DFT results

Within r²SCAN, PtNa$_{2}$Cl$_{6}$ (#14) is found to have a volume of the unit cell (18 atoms) of 421.7 Å³.
Ti$_{4}$Al$_{3}$N$_{7}$ (#156) was studied in r²SCAN, where its volume of the unit cell equals 139.4 Å³, its number of formula units Z equals 1 and its volume per atom equals 9.960 Å³.
Within vdW-DF-C09, Cu$_{3}$N (#182) is found to have a volume of the unit cell (Z = 2) of 85.52 Å³.
Within PET-OMat-S (machine-learned potential), CSi3 (P3m1) is found to have a volume of the unit cell of 59.00 Å³, a number of atoms in the cell of 4 and a volume per atom of 14.75 Å³.